Within r2SCAN meta-GGA, Co3PtSi8 [Pm-3m] is found to have a direction-averaged CLTE at room temperature of 8.027 ppm/K, a mean Gruneisen parameter ⟨γ⟩ (300 K) of 1.749, a heat capacity Cp at room temperature of 259.6 J/(mol K) and an entropy (298.15 K) of 258.1 J/(mol K).

Experiment gives CsBr (CsCl structure, Pm-3m) a Grüneisen parameter of 1.956 (300 K). Experiment gives CsBr (Pm-3m) a heat capacity of 52.93 J/(mol K) (298 K). Experiment gives CsBr (cubic, Pm-3m) a linear thermal expansion coefficient of 47 10⁻⁶/K (273 K) and a standard entropy of 117 J/(mol K). rock-salt CsBr was studied in DFT (PBEsol), where its direction-averaged CLTE at room temperature equals 38.15 ppm/K, its mean Gruneisen parameter ⟨γ⟩ (300 K) equals 1.641, its heat capacity Cp at room temperature equals 52.32 J/(mol K) and its entropy (298.15 K) equals 116.90 J/(mol K).

Measurements on CuGaS2 (I-42d) find a linear thermal expansion coefficient of 7.7 10⁻⁶/K and a heat capacity of 89.2 J/(mol K) (single crystal). Within PET-OMAD-S (machine-learned potential), chalcopyrite CuGaS2 [I-42d] is found to have a direction-averaged CLTE at room temperature of 7.686 ppm/K, a mean Gruneisen parameter ⟨γ⟩ (300 K) of 0.939, a heat capacity Cp at room temperature of 90.40 J/(mol K) and an entropy (298.15 K) of 119.88 J/(mol K).

NbAlBa2O6 [Fm-3m] was studied in r2SCAN meta-GGA, where its direction-averaged CLTE at room temperature equals 8.668 ppm/K, its mean Gruneisen parameter ⟨γ⟩ (300 K) equals 1.773, its heat capacity Cp at room temperature equals 199.8 J/(mol K) and its entropy (298.15 K) equals 195.2 J/(mol K).

TiSc2GeO7 [Cm] was studied in DFT (PBEsol), where its direction-averaged CLTE at room temperature equals 2.547 ppm/K, its mean Gruneisen parameter ⟨γ⟩ (300 K) equals 0.446, its heat capacity Cp at room temperature equals 203.4 J/(mol K) and its entropy (298.15 K) equals 196.6 J/(mol K).

YGa3O6 [R3] was studied in DFT (PBEsol), where its direction-averaged CLTE at room temperature equals 7.220 ppm/K, its mean Gruneisen parameter ⟨γ⟩ (300 K) equals 1.251, its heat capacity Cp at room temperature equals 195.9 J/(mol K) and its entropy (298.15 K) equals 188.5 J/(mol K).

Within r2SCAN meta-GGA, chalcopyrite MgSiP2 is found to have a direction-averaged CLTE at room temperature of 3.170 ppm/K, a mean Gruneisen parameter ⟨γ⟩ (300 K) of 0.455, a heat capacity Cp at room temperature of 82.80 J/(mol K) and an entropy (298.15 K) of 86.80 J/(mol K).

Within r2SCAN meta-GGA, Si3GeO8 [C2] is found to have a direction-averaged CLTE at room temperature of 19.75 ppm/K, a mean Gruneisen parameter ⟨γ⟩ (300 K) of 0.534, a heat capacity Cp at room temperature of 186.6 J/(mol K) and an entropy (298.15 K) of 190.6 J/(mol K).

In the lab, BaTe (Fm-3m) shows a standard entropy of 99.6 J/(mol K) (298 K). Within PET-OMAD-S (machine-learned potential), rock-salt BaTe [Fm-3m] is found to have a direction-averaged CLTE at room temperature of 17.65 ppm/K, a mean Gruneisen parameter ⟨γ⟩ (300 K) of 1.638, a heat capacity Cp at room temperature of 50.54 J/(mol K) and an entropy (298.15 K) of 101.92 J/(mol K).

Experimentally, NaCl (Fm-3m) has a linear thermal expansion coefficient of 40 10⁻⁶/K (cubic, single crystal, 298 K), a Grüneisen parameter of 1.57 (high-temperature limit, thermal expansion data), a heat capacity of 12 cal/(mol K) (298 K) and a standard entropy of 72.13 J/(mol K) (halite, 298 K). Within DFT-LDA, NaCl is found to have a direction-averaged CLTE at room temperature of 32.02 ppm/K, a mean Gruneisen parameter ⟨γ⟩ (300 K) of 1.612, a heat capacity Cp at room temperature of 49.64 J/(mol K) and an entropy (298.15 K) of 68.04 J/(mol K).

Within DFT (PBEsol), HfSe [P-6m2] is found to have a direction-averaged CLTE at room temperature of 7.641 ppm/K, a mean Gruneisen parameter ⟨γ⟩ (300 K) of 1.542, a heat capacity Cp at room temperature of 47.74 J/(mol K) and an entropy (298.15 K) of 65.48 J/(mol K).

InPd [Pm-3m] was studied in PET-OMAD-S (machine-learned potential), where its direction-averaged CLTE at room temperature equals 18.28 ppm/K, its mean Gruneisen parameter ⟨γ⟩ (300 K) equals 2.942, its heat capacity Cp at room temperature equals 50.98 J/(mol K) and its entropy (298.15 K) equals 86.62 J/(mol K).

In the lab, AlNi (Pm-3m) shows a linear thermal expansion coefficient of 14.8 10⁻⁶/K (mean up to 800 C), a heat capacity of 10.984 cal/(mol K) (298 K) and a standard entropy of 54.1 J/(mol K) (cubic, 298 K). Within DFT (PBEsol), B2 AlNi is found to have a direction-averaged CLTE at room temperature of 11.72 ppm/K, a mean Gruneisen parameter ⟨γ⟩ (300 K) of 1.919, a heat capacity Cp at room temperature of 45.88 J/(mol K) and an entropy (298.15 K) of 51.30 J/(mol K).

tetragonal PtO was studied in r2SCAN meta-GGA, where its direction-averaged CLTE at room temperature equals 4.514 ppm/K, its mean Gruneisen parameter ⟨γ⟩ (300 K) equals 1.145, its heat capacity Cp at room temperature equals 38.26 J/(mol K) and its entropy (298.15 K) equals 43.78 J/(mol K).

Within PET-OMAD-S (machine-learned potential), SiGe3O8 [C2] is found to have a direction-averaged CLTE at room temperature of 17.64 ppm/K, a mean Gruneisen parameter ⟨γ⟩ (300 K) of 0.477, a heat capacity Cp at room temperature of 207.5 J/(mol K) and an entropy (298.15 K) of 227.5 J/(mol K).

Within PET-OMAD-S (machine-learned potential), antiperovskite AlY3C is found to have a direction-averaged CLTE at room temperature of 9.994 ppm/K, a mean Gruneisen parameter ⟨γ⟩ (300 K) of 1.408, a heat capacity Cp at room temperature of 114.70 J/(mol K) and an entropy (298.15 K) of 159.30 J/(mol K).

In experiments on BaSe (Fm-3m), the standard entropy is 89.6 J/(mol K) (298 K). rock-salt BaSe was studied in PET-OMAD-S (machine-learned potential), where its direction-averaged CLTE at room temperature equals 15.09 ppm/K, its mean Gruneisen parameter ⟨γ⟩ (300 K) equals 1.521, its heat capacity Cp at room temperature equals 50.02 J/(mol K) and its entropy (298.15 K) equals 93.46 J/(mol K).

LuAsO4 [I41/amd] was studied in r2SCAN meta-GGA, where its direction-averaged CLTE at room temperature equals 3.979 ppm/K, its mean Gruneisen parameter ⟨γ⟩ (300 K) equals 0.745, its heat capacity Cp at room temperature equals 110.04 J/(mol K) and its entropy (298.15 K) equals 116.28 J/(mol K).

Within PET-OMAD-S (machine-learned potential), MgBeSi2P4 [I-4] is found to have a direction-averaged CLTE at room temperature of 3.071 ppm/K, a mean Gruneisen parameter ⟨γ⟩ (300 K) of 0.435, a heat capacity Cp at room temperature of 160.08 J/(mol K) and an entropy (298.15 K) of 158.40 J/(mol K).